With r²SCAN+rVV10, we obtain for TaS3 (space group C2/m) a unit cell volume (Z = 12) of 942.2 Å³ and a volume per atom of 19.63 Å³.

With r2SCAN, we obtain for Nb2LiO4 (space group Fd-3m) a unit cell volume (Z = 8) of 637.4 Å³ and a volume per atom of 11.38 Å³.

With PBEsol, we obtain for NiSr2SO6 (space group I4/m) a unit cell volume of 212.2 Å³, a number of atoms in the cell of 20 and a volume per atom of 10.61 Å³.

With HISS, we obtain for L12 Pd3Sn (space group Pm-3m) a unit-cell volume of 63.54 Å³, a number of atoms in the cell of 4 and a volume per atom of 15.88 Å³.

With HSEsol, we obtain for Hf2PbBaSe2S4 (space group Pmn21) a cell volume V (20 atoms) of 483.6 Å³.

Calculations on In7GaP2As6 (space group Pmm2) with PBEsol yield a cell volume V (16 atoms) of 428.8 Å³.

Calculations on K3NaGa6 (space group I4mm) with r2SCAN yield a unit cell volume of 524.0 Å³, a number of formula units Z of 2 and a volume per atom of 26.20 Å³.

Calculations on Mo3Ta2 (space group R-3m) with EAM (force field) yield a unit cell volume (hexagonal axes) of 247.6 Å³, a number of formula units Z of 3 and a volume per atom of 16.50 Å³.

Calculations on Pt5NiRh4 (space group P3m1) with r2SCAN yield a volume of the conventional unit cell of 145.7 Å³, a number of formula units Z of 1 and a volume per atom of 14.57 Å³.

Calculations on SnS2 (space group Pna21) with PBEsol+D3(BJ) (remark: doubtful: it relaxed to a cell whose proportions differ from the given one's by over 8%) yield a cell volume (Z = 4) of 291.6 Å³.

With PET-MAD-S 1.6 (machine-learned potential), we obtain for Ga2In2SbAs3 (space group C2) a conventional cell volume (16 atoms) of 431.4 Å³.

Calculations on ZrHf3O8 (space group I-42m) with SevenNet-0 (machine-learned potential) yield a volume of the conventional unit cell of 273.5 Å³, a number of formula units Z of 2 and a volume per atom of 11.40 Å³.

With HISS, we obtain for PdRu3Y4 (space group P4/mmm) a cell volume V (Z = 1) of 158.4 Å³.

With r²SCAN+rVV10, we obtain for chalcopyrite CdGeAs2 (space group I-42d) a unit cell volume (Z = 4) of 398.7 Å³.

With PBE, we obtain for AgSb3 (space group Pm-3m) a cell volume of 102.4 Å³ and a number of formula units Z of 1.

With r²SCAN+U, we obtain for Ni3TeO6 (space group P1) a conventional cell volume of 425.2 Å³, a number of formula units Z of 4 and a volume per atom of 10.63 Å³.